{"formula": "trigonal HfSSe₇Sn₃", "sg": "P3m1", "xc": "DFT (LDA)", "unit cell volume (Z = 1) [Å³]": 286.8, "volume per atom [Å³]": 23.90}
{"formula": "hexagonal HgS₃Zn₂", "sg": "P6₃mc", "xc": "DFT (r2SCAN)", "unit cell volume (12 atoms) [Å³]": 258.6}
{"formula": "La3Ag3Au2", "sg": "P-62m", "xc": "DFT (r2SCAN)", "unit cell volume [Å³]": 204.2, "number of atoms in the cell": 8}
{"formula": "monoclinic O₆Sr₂TiZr", "sg": "C2/m", "xc": "rigid-ion Morse (force field)", "unit cell volume (20 atoms) [Å³]": 262.0}
{"formula": "orthorhombic BaHgSn₂", "sg": "Cmcm", "xc": "r²SCAN+rVV10", "unit cell volume [Å³]": 493.3, "number of atoms in the cell": 16, "volume per atom [Å³]": 30.83}
{"formula": "orthorhombic CuGa₃O₆", "sg": "Pna2₁", "xc": "DFT (r2SCAN)", "unit cell volume (40 atoms) [Å³]": 403.2}
{"formula": "tetragonal Hg₃Zr₅", "sg": "P4/mmm", "xc": "DFT (r2SCAN)", "unit cell volume [Å³]": 175.5, "number of atoms in the cell": 8, "volume per atom [Å³]": 21.94}
{"formula": "monoclinic AlBaGeN₃", "sg": "P2₁", "xc": "hybrid DFT (HSE06)", "unit cell volume [Å³]": 163.0, "number of atoms in the cell": 12}
{"formula": "trigonal Ba₄Ni₂O₉Zn", "sg": "P321", "xc": "r²SCAN+U", "unit cell volume [Å³]": 684.5, "number of atoms in the cell": 48, "volume per atom [Å³]": 14.26}
{"formula": "hexagonal CoHfSn", "sg": "P-62m", "xc": "DFT (r2SCAN)", "unit cell volume [Å³]": 155.1, "number of formula units Z": 3}
{"formula": "alpha-cadmium phosphide", "xc": "vdW-DF3-opt2", "unit cell volume (Z = 8) [Å³]": 950.0, "volume per atom [Å³]": 23.75}
{"formula": "CaYRh2", "sg": "Fm-3m", "xc": "DFT (r2SCAN)", "unit cell volume (16 atoms) [Å³]": 313.6}
{"formula": "hexagonal Ga₂Ir₃La", "sg": "P6/mmm", "xc": "DFT (r2SCAN)", "unit cell volume (Z = 1) [Å³]": 106.1, "volume per atom [Å³]": 17.68}
{"formula": "monoclinic Ag₂CuSn₂", "sg": "C2/m", "xc": "PET-OMat-S (machine-learned potential)", "unit cell volume (Z = 2) [Å³]": 202.3}
{"formula": "CuTeCl", "sg": "Ibca", "xc": "optB86b-vdW", "unit cell volume [Å³]": 1199, "number of atoms in the cell": 48}
{"formula": "trigonal Cd₂Cl₉CuRb₃", "sg": "P-3m1", "xc": "r²SCAN+rVV10", "unit cell volume (15 atoms) [Å³]": 388.1}